Calculations on palladium telluride (Pd$_{5}$Te$_{6}$) (C2/m) with r2SCAN yield a conventional cell volume (22 atoms) of 523.6 Å³ and a volume per atom of 23.80 Å³.

With r2SCAN, we obtain for Hg2Ge2N3As (C2) a volume of the unit cell (Z = 2) of 263.5 Å³.

Calculations on lanthanum iron germanide (LaFeGe) (P$\bar{6}$2m) with PBEsol yield a unit cell volume of 186.0 Å³, a number of formula units Z of 3 and a volume per atom of 20.67 Å³.

Calculations on iridium with WC yield a volume of the conventional unit cell of 56.57 Å³ and a number of atoms in the cell of 4.

Calculations on Ta$_{4}$VPd intermetallic (Amm2) with optPBE-vdW yield a volume of the unit cell of 204.2 Å³, a number of atoms in the cell of 12 and a volume per atom of 17.02 Å³.

With HSEsol, we obtain for double perovskite CuCs$_{2}$SbBr$_{6}$ a conventional cell volume (40 atoms) of 1270 Å³.

Calculations on ZrGa3 (I4/mmm) with PBEsol yield a unit-cell volume of 134.8 Å³ and a number of atoms in the cell of 8.

Calculations on BaSrIrAl intermetallic (Cm) with PET-OMat-S (machine-learned potential) yield a unit cell volume of 277.6 Å³ and a number of formula units Z of 2.

With MACE-MPA-0 (machine-learned potential), we obtain for ruthenium cobalt nickel silicide (RuCo$_{2}$NiSi$_{8}$) (R3m) a conventional cell volume (hexagonal axes, Z = 3) of 490.0 Å³.

Calculations on Zr$_{2}$Au$_{4}$Cd$_{3}$ intermetallic (C2/m) with PBEsol (remark: doubtful: it relaxed to a cell whose proportions differ from the given one's by over 8%) yield a unit cell volume of 339.1 Å³, a number of formula units Z of 2 and a volume per atom of 18.84 Å³.

With r2SCAN, we obtain for scandium selenide (Sc$_{6}$Se$_{5}$) (P$\bar{3}$m1) a unit cell volume (11 atoms) of 231.9 Å³.

Calculations on Ca4P2ClI (R-3m) with PBEsol yield a cell volume (hexagonal axes, 24 atoms) of 638.8 Å³.

With r2SCAN+rVV10, we obtain for Rb2AgCdCl5 (Cmc21) a conventional cell volume (36 atoms) of 984.6 Å³.

With r2SCAN+rVV10, we obtain for tantalum vanadium molybdenum selenide (Ta$_{3}$VMoSe$_{10}$) (R3m) a cell volume (hexagonal axes, 45 atoms) of 972.0 Å³.

Calculations on Hg$_{3}$S$_{2}$Se (P31m) with PBEsol yield a conventional cell volume of 319.9 Å³ and a number of formula units Z of 2.

Calculations on VTa$_{2}$Si$_{2}$Ge (Cmmm) with HSE06 yield a conventional cell volume of 180.3 Å³, a number of atoms in the cell of 12 and a volume per atom of 15.03 Å³.